Y2PtAg in Amm2 by PBEsol -> unit cell volume (Z = 2) 179.7 Å³, volume per atom 22.46 Å³
K2RbScI6 in R3 by r2SCAN0 -> conventional cell volume (hexagonal axes, Z = 3) 1409 Å³, volume per atom 46.95 Å³
SrMg2F6 in P-31m by r²SCAN -> unit-cell volume 122.6 Å³, number of formula units Z 1, volume per atom 13.62 Å³
NaC10 in Cmmm by r2SCAN+rVV10 -> cell volume (22 atoms) 235.0 Å³
AgMg2AlS4 in Pmn21 by r2SCAN+rVV10 -> volume of the unit cell 349.1 Å³, number of formula units Z 2
Tl2SeO4 in Pnma by rev-vdW-DF2 -> unit cell volume 528.4 Å³, number of formula units Z 4
GaAl3AsP2Sb in Cm by LDA -> volume of the conventional unit cell 360.0 Å³, number of formula units Z 2
PrPt4B in P6/mmm by r²SCAN -> volume of the unit cell 199.0 Å³, number of atoms in the cell 12, volume per atom 16.58 Å³
SrCu2S2 in I4/mmm by PBEsol+D3 -> unit cell volume (10 atoms) 168.4 Å³
BaZnAsF in P4/nmm by PET-OMAD-S (machine-learned potential) -> volume of the conventional unit cell (Z = 2) 166.7 Å³, volume per atom 20.84 Å³
MgTl2SiTe4 in I-42m by PBEsol -> unit cell volume 482.3 Å³, number of formula units Z 2
zinc-blende InP by PET-MAD-S 1.6 (machine-learned potential) -> cell volume (8 atoms) 205.8 Å³